Sr$_{11}$In$_{3}$Al$_{4}$ (Fm-3m, No. 225), (1 1 1) face, outermost layer Sr, subsurface Al | r2SCAN | work function 2.87 eV
Fe$_{2}$Co$_{3}$ (R-3m, No. 166), (0001) face, 8.1 Å film | LDA | work function 4.69 eV
Zr3Si2 (P4/mbm), (201) surface | r2SCAN | work function 3.94 eV
La$_{2}$RhSi$_{3}$ (P6/mmm, No. 191), (20-21) face, outermost layer RhSi$_{3}$, subsurface 4 La | r2SCAN | work function 3.46 eV
YCu (Pm-3m, No. 221), (1 1 1) face | r2SCAN+rVV10 | work function 2.98 eV
ScPd$_{2}$AgGa$_{2}$ (P-3m1, No. 164), (10-10) face, 7.6 Å film | HISS | work function 4.58 eV
LuRe$_{2}$ (P6$_{3}$/mmc, No. 194), (10-10) face, 4.6 Å film | HSE06 | work function 3.30 eV
Lu$_{2}$SnCl$_{2}$ (P-3m1, No. 164), two-dimensional crystal, 1 layer | HSE06+D3(BJ) | work function 3.36 eV
ScGa2 (Imma), (001) surface, ending in Sc over 2 Ga | r2SCAN | work function 3.26 eV
Y$_{2}$Pd$_{2}$In (P4/mbm, No. 127), (1 1 0) face, outermost layer Pd, subsurface Y$_{2}$Pd$_{2}$ | r2SCAN | work function 3.98 eV
BiMnO3 (C2/c), (111) surface, ending in O (out of BiO) over half a plane of O, Bi (out of BiO) and Bi | r2SCAN | work function 3.84 eV
YV$_{6}$Sn$_{6}$ (P6/mmm, No. 191), (10-10) face, outermost layer YV$_{2}$Sn$_{2}$, subsurface 2 Sn | r2SCAN | work function 3.87 eV